Calculated properties

MgNaAs [P4/nmm, tetragonal], (0 0 1) facet, terminated by Na over As, from the bulk band edges / DFT-HSE06 / surface electron affinity: 1.49 eV
Ga2Si2O7 [C2/m, monoclinic], (1 1 0) facet, thickness t = 14.5 Å / TM / surface electron affinity: 4.62 eV
MgBF5 [C2/c, monoclinic], (1 1 0) facet, terminated by a half-occupied layer of F over B, a half-occupied layer of F and 2 F, from the bulk band edges / DFT-r2SCAN / surface electron affinity: 2.47 eV
Ta3O7F [Cmmm, orthorhombic], (0 1 0) facet, thickness t = 5.3 Å / DFT-r2SCAN / surface electron affinity: 3.25 eV
In2GeS [I-42d, tetragonal], (1 1 0) facet, thickness t = 6.3 Å / DFT-r2SCAN / surface electron affinity: 4.17 eV
SrPdF4 [I4/mcm], (101) surface, ending in F over Pd, from the bulk band edges / DFT-HSE06 / surface electron affinity: 4.03 eV
NaH3O2 [Pbca, orthorhombic], sheet, layer count 2 / MS1 / surface electron affinity: 0.94 eV
Zn2TiO4 [P4322], (001) surface, ending in half a plane of Zn over O, from the bulk band edges / DFT-HSE06 / surface electron affinity: 3.08 eV
Cu2CaS2 [P-3m1, trigonal], (11-20) facet, thickness t = 15.4 Å / r²SCAN+D4 / surface electron affinity: 2.40 eV
Cu2CaO3 [Pmmn, orthorhombic], (1 0 0) facet, terminated by Cu2CaO3 over Cu2CaO3, from the bulk band edges / DFT-HSE06 / surface electron affinity: 1.71 eV
Cu2CdGeTe4 [I-42m], (110) surface, ending in CdGeTe2 over Te, from the bulk band edges / r²SCAN+rVV10 / surface electron affinity: 5.00 eV
C8H12CoN2O4S [Pmc21, orthorhombic], (1 0 0) facet, terminated by O over CoSO2, from the bulk band edges / DFT-HSE06 / surface electron affinity: 3.65 eV